Computed values

compound, symmetry, theory, result
NaCaHfNbO6, F-43m, GGA-PBEsol, cell volume 516.4 Å³; number of formula units Z 4
Cl6 Li1 Na1 Sr2, R3, GGA-PBEsol, cell volume (hexagonal axes) 783.5 Å³; number of formula units Z 3
dinickel boride, I4/mcm, CHGNet 0.3.0 (machine-learned potential), volume of the conventional unit cell (12 atoms) 104.9 Å³
Rh2 Si1 Zn1, P4/mmm, r²SCAN, volume of the conventional unit cell 51.88 Å³; number of atoms in the cell 4
NaCo2AuO4, P-6m2, r²SCAN+U, unit cell volume (8 atoms) 81.92 Å³
Cu3 Se2, Cmm2, vdW-DF-C09, unit cell volume (Z = 4) 348.6 Å³
Ga2Al3O8, C2/m, GGA-PBEsol, unit-cell volume (26 atoms) 254.0 Å³; volume per atom 9.768 Å³
Ba1 Mg1 O12 Sn2 Te2, P312, r²SCAN, unit-cell volume 246.6 Å³; number of atoms in the cell 18; volume per atom 13.70 Å³
Ag1 C2 Cs1, C2/m, PET-OMAD-S (machine-learned potential), volume of the conventional unit cell 235.5 Å³; number of formula units Z 2
TaPt2Pd, Pmmn, PET-OMAD-S (machine-learned potential), volume of the unit cell 121.4 Å³; number of formula units Z 2
Cd1 Mg3 O6 Zn2, P1, GGA-PBEsol, volume of the conventional unit cell (Z = 1) 150.0 Å³; volume per atom 12.50 Å³
AgLa2Y, P4/mmm, LDA, volume of the conventional unit cell (4 atoms) 112.5 Å³